KGa3 (I-4m2), gap: HSE06, wavelength: 1550, thickness: 500 / r²SCAN with independent particles and HSE06's gap, where absorption reaches 1 per μm (remark: by direct transitions alone, 0.10 eV above the indirect gap) / threshold energy hν for an absorption coefficient of 1 per micron: 0.68 eV